Simulation summary

Cu3NbSe2S2 (Cmm2), Ti_Nb, growth conditions giving the lowest defect formation energy by r²SCAN with HSE06 band edges → formation energy (EF = Eg/2) -0.28 eV
fergusonite LaNbO4, N_O, Wyckoff position 8f (0.24, 0.47, 0.18), at the chemical potential limit most favorable to the defect by r²SCAN with HSE06 band edges → formation energy (EF = Eg/2) 1.79 eV
Ba2HfSe2S2 (I4/mmm), La_Ba, growth conditions giving the lowest defect formation energy by r²SCAN+rVV10 with HSE06 band edges → formation energy (EF = Eg/2) -0.79 eV
10H-ZnS (P63mc), S vacancy, site 2a at 0 0 0.28, in the growth that favours it most by r²SCAN with HSE06 band edges → formation energy (EF = Eg/2) 2.03 eV
ilmenite-type TiSnO3 (R-3), F_O, growth conditions giving the lowest defect formation energy by r²SCAN+rVV10 with HSE06 band edges (remark: further charges may be stable) → formation energy (EF = Eg/2) 0.47 eV
ordered Hg0.25Cd0.75S (P-43m), F_S, growth conditions giving the lowest defect formation energy by r²SCAN+rVV10 with HSE06 band edges (remark: further charges may be stable) → formation energy (EF = Eg/2) 0.66 eV
ordered ZnSe0.8S0.2 (R3m), S_Zn, Wyckoff position 3a at (0, 0, 0.6), chemical potentials most favourable to the defect by r²SCAN with HSE06 band edges → formation energy (EF = Eg/2) 2.40 eV
Ga4GeSb2Te (I-42m), H_i, growth conditions giving the lowest defect formation energy by r²SCAN+rVV10 with HSE06 band edges → formation energy (EF = Eg/2) 1.60 eV
ordered AlAs0.5P0.5 (P-4m2), v_P, growth conditions giving the lowest defect formation energy by r²SCAN with HSE06 band edges (remark: further charges may be stable) → formation energy (EF = Eg/2) 2.69 eV
Sc2S3 (C2/m), Mg on Sc's site, site 2d at 0 0.5 0.5, in the growth that favours it most by r²SCAN with HSE06 band edges → formation energy (EF = Eg/2) 0.46 eV
Li2Ti6O13 (C2/m), interstitial H, in the growth that favours it most by r²SCAN with HSE06 band edges → formation energy (EF = Eg/2) -0.18 eV
CaMg3GeN4 (Cm), Al_Mg, 2a site (0.79, 0, 0.15), in equilibrium with the host's decomposition products by r²SCAN with HSE06 band edges → formation energy (EF = Eg/2) 0.07 eV
tri-alpha-PbO2-type ZnTa2O6, v_Ta, Wyckoff 4c, x = 0, y = 0.78, z = 0.25, in the chemical potential limit that most favors the defect by r²SCAN with HSE06 band edges → formation energy (EF = Eg/2) 4.19 eV
GeSb2Te4 (R3m), Sb on Ge's site, in the growth that favours it most by r²SCAN+rVV10 with HSE06 band edges (remark: further charges may be stable) → formation energy (EF = Eg/2) 0.24 eV
ordered Ge0.75Si0.25O2 (P3221), F_O, Wyckoff 6c, x = 0.19, y = 0.55, z = 0.92, in the chemical potential limit that most favors the defect by r²SCAN with HSE06 band edges → formation energy (EF = Eg/2) 0.47 eV
Mg2HgSe3 (Cc), Al_Mg, Wyckoff position 4a at (0, 0.08, 0), chemical potentials most favourable to the defect by r²SCAN+rVV10 with HSE06 band edges → formation energy (EF = Eg/2) -0.24 eV
BaSi6N8 (Imm2), v_N, Wyckoff 4c, x = 0.22, y = 0, z = 0.54, in the chemical potential limit that most favors the defect by r²SCAN with HSE06 band edges → formation energy (EF = Eg/2) 1.35 eV
2H-MoS2, Ag_Mo, growth conditions giving the lowest defect formation energy by r²SCAN+rVV10 with HSE06 band edges → formation energy (EF = Eg/2) 4.12 eV
NaCl-type SrSe, v_Se, growth conditions giving the lowest defect formation energy by r²SCAN+rVV10 with HSE06 band edges (remark: further charges may be stable) → formation energy (EF = Eg/2) -0.53 eV
BeGeAs2 (I-42d), Ge on As's site, in the growth that favours it most by r²SCAN with HSE06 band edges → formation energy (EF = Eg/2) 0.62 eV
ordered Ba0.25Sr0.75F2 (Pm-3m), O_F, growth conditions giving the lowest defect formation energy by r²SCAN with HSE06 band edges → formation energy (EF = Eg/2) 1.29 eV
CaLaAgTe3 (P21/m), Pm_Ca, growth conditions giving the lowest defect formation energy by r²SCAN+rVV10 with HSE06 band edges → formation energy (EF = Eg/2) -0.06 eV
zincblende BP, Be_B, growth conditions giving the lowest defect formation energy by r²SCAN with HSE06 band edges → formation energy (EF = Eg/2) 0.82 eV
MgCdTe2 (Pmc21), interstitial H, in the growth that favours it most by r²SCAN+rVV10 with HSE06 band edges → formation energy (EF = Eg/2) 2.07 eV
LiBa2ReN4 (P21/m), Mg_Li, growth conditions giving the lowest defect formation energy by r²SCAN with HSE06 band edges → formation energy (EF = Eg/2) -1.05 eV
Li2PtH6 (Fm-3m), interstitial Li, in equilibrium with the phases into which the crystal would decompose by r²SCAN with HSE06 band edges → formation energy (EF = Eg/2) -0.60 eV
Mg2CdO3 (P-3m1), Cd_i, growth conditions giving the lowest defect formation energy by r²SCAN with HSE06 band edges → formation energy (EF = Eg/2) 6.20 eV
K2CdO2 (Pbcn), v_K, growth conditions giving the lowest defect formation energy by r²SCAN with HSE06 band edges (remark: further charges may be stable) → formation energy (EF = Eg/2) 0.98 eV
LiNbO3-type MgSnO3, v_O, growth conditions giving the lowest defect formation energy by r²SCAN with HSE06 band edges (remark: further charges may be stable) → formation energy (EF = Eg/2) 0.63 eV
In2Ti2O7 (C2/m), Co_In, growth conditions giving the lowest defect formation energy by r²SCAN with HSE06 band edges (remark: further charges may be stable) → formation energy (EF = Eg/2) 1.26 eV
TbBi2O4Br (P4/mmm), v_Bi, growth conditions giving the lowest defect formation energy by r²SCAN with HSE06 band edges (remark: further charges may be stable) → formation energy (EF = Eg/2) 3.59 eV
Li2CaGeO4 (I-42m), v_Ge, growth conditions giving the lowest defect formation energy by r²SCAN with HSE06 band edges (remark: further charges may be stable) → formation energy (EF = Eg/2) 5.26 eV